First-principles data

When CaAl2Si3O10·2H2O (space group Cc) is calculated with r2SCAN shifted to the HSE06 gap, the E_onset (direct absorption, α = 1/μm) is 7.66 eV, the calculated E_onset − E_g is 0.88 eV, the E_onset (direct absorption, α = 10/μm) is 8.46 eV, the linear absorption coefficient (direct transitions, 589 nm) is 0.00 per μm and the ideal solar cell efficiency for a 0.5 μm thick absorber with direct absorption only is 0.0 %.
When Si2Te3 (space group C2) is calculated with r²SCAN, the E_form is -0.10 eV/atom. Experiment gives Si2Te3 (P-31c) a formation enthalpy of -18.3 kcal/mol (mass spectrometry of vapour).
We ran r²SCAN on Ba12Sr6Ca (space group R-3) and found that its density of states at the Fermi level is 1.07 per eV per atom.
When a cubic HfMo2 (100)/tetragonal Ca4Sb2O (001) Schottky contact is calculated with r2SCAN+rVV10 with HSE06 band edges (remark: this method failed a lab check: a barrier's change between two metals on one substrate), the Schottky barrier to the conduction band is 0.45 eV and the Schottky barrier to the valence band is 0.92 eV.